First-principles data

With PBEsol, quasi-harmonic to first order, at constant pressure, with the electrons' part, if any, we obtain for TbRhSi3 (space group No. 107) a heat capacity at constant pressure at 300 K by PBEsol of 114.0 J/(mol K). With PBEsol, quasi-harmonic to first order, at constant pressure, we obtain for aluminum diboride (AlB2) (space group No. 191) a heat capacity at constant pressure at 300 K by PBEsol of 49.2 J/(mol K). Measurements on it find a heat capacity of 43.64 J/(mol K) (AlB2 type). Calculations on LuAuSn (space group No. 216) with PET-OMAD-S (machine-learned potential) yield a lowest optical phonon at the zone centre (negative if imaginary) of 126.5 cm⁻¹, a mean linear thermal expansion coefficient at 300 K of 13.26 10⁻⁶/K, a mean Grüneisen parameter at 300 K of 2.111, a heat capacity at constant pressure at 300 K of 74.91 J/(mol K) and an entropy at 298.15 K of 132.03 J/(mol K). Calculations on TaMoC2 (space group No. 164) with DFT-PBEsol yield a lowest optical phonon at the zone centre (negative if imaginary) of 144.4 cm⁻¹, a mean linear thermal expansion coefficient at 300 K of 5.940 10⁻⁶/K, a thermal expansion coefficient across the c axis at 300 K of 8.106 10⁻⁶/K, a thermal expansion coefficient along the c axis at 300 K of 1.609 10⁻⁶/K, a mean Grüneisen parameter at 300 K of 1.953 and a heat capacity at constant pressure at 300 K of 79.36 J/(mol K).